Within r²SCAN, LuCu3S3 [R-3, #148] is found to have a volume of 17.0 Å³ per atom. Within r²SCAN, Rb2Mn3Se4 [C222] is found to have a volume of 27.7 Å³ per atom.